DFT results

PBEsol predicts that ordered YSn0.75Si1.25 (C2) has a density of states within about 0.4 eV of the Fermi level of 0.413 states/eV per atom.

PBEsol+SOC predicts that NbCoPd (Imm2) has a density of states within about 0.4 eV of the Fermi level of 0.910 states/eV per atom.

r²SCAN+SOC gives Mg2La3Ga9 (C2/m) a density of states within about 0.4 eV of the Fermi level of 0.339 states/eV per atom.

r²SCAN gives ordered Sc4ZrZn0.5Hg0.5 (I4/mmm) (uniaxially strained by +2% along [110], zero transverse strain) a density of states within about 0.4 eV of the Fermi level of 1.295 states/eV per atom, an energy relative to the unstrained cell of 3.081 meV/atom and a uniaxial stress, positive in tension of 2.130 GPa.

SCAN+rVV10 gives Sb3Ga3N5As (P3m1) a density of states within about 0.4 eV of the Fermi level of 0.214 states/eV per atom.

r²SCAN gives ordered Zr0.5Ti0.5AsSe (C2/c) a density of states within about 0.4 eV of the Fermi level of 0.219 states/eV per atom and an energy relative to the Imm2 order of 3.535 meV/atom.

PBEsol gives ZrNbSi2O7 (C2) (at the lattice parameters of ZrVSi2O7) (remark: doubtful: a missing or small moment may come from starting with too little spin, or none) a density of states within about 0.4 eV of the Fermi level of 0.352 states/eV per atom.

rVV10 gives a Sc_V center in MoVSe2Te2 (P3m1) (on 1 of 4 sublattice sites) a density of states within about 0.4 eV of the Fermi level of 0.435 states/eV per atom, a spin polarisation near the Fermi level of 21.98 %, a net spin moment of the cell of 2.994 μB and a largest spin moment on one atom of 0.977 μB.

PBEsol predicts that a neutral Y vacancy in Y2Cu2Ga (C2/m) (35-atom cell) has a density of states within about 0.4 eV of the Fermi level of 0.720 states/eV per atom.

HSE12s predicts that a V_Ir (q = 0) center (site 3 of 3) in La4Ir3Cu (Pmm2) (32 atoms per supercell) has a density of states within about 0.4 eV of the Fermi level of 0.534 states/eV per atom.

TM gives As substituting for Se (site 4 of 5) in Mo4ReS5Se5 (P1) (1 in 10) (remark: doubtful: the cells may differ in a second way, such as a distortion that only some of them made, so their differences needn't come from the stated change) a density of states within about 0.4 eV of the Fermi level of 0.124 states/eV per atom, a spin polarisation near the Fermi level of 12.77 %, a net spin moment of the cell of 0.918 μB and a largest spin moment on one atom of 0.356 μB.

PBEsol+D3(BJ)-ATM predicts that Sr3Ta2TiO9 (P-3m1) (uniaxially strained by -2.4% along [11-20], zero transverse strain) has a density of states within about 0.4 eV of the Fermi level of 0.206 states/eV per atom, an energy relative to the unstrained cell of 7.513 meV/atom and a uniaxial stress, positive in tension of -8.314 GPa.

LDA gives Sc5Co2 (C2/c) a density of states within about 0.4 eV of the Fermi level of 1.146 states/eV per atom.

r²SCAN+D3(BJ) predicts that NbS2 (niobium disulphide) (P6_3/mmc) (uniaxially strained by -1% along [11-20]) has a density of states within about 0.4 eV of the Fermi level of 0.569 states/eV per atom, an energy relative to the unstrained cell of 0.882 meV/atom and a uniaxial stress, positive in tension of -1.664 GPa.

LDA gives PNbO4 (I4_1/a) a density of states within about 0.4 eV of the Fermi level of 0.515 states/eV per atom.

HSE06 gives a Ga_Zn center in BaNi3Zn2 (P6/mmm) (8.33% Ga substitution) a density of states within about 0.4 eV of the Fermi level of 0.316 states/eV per atom.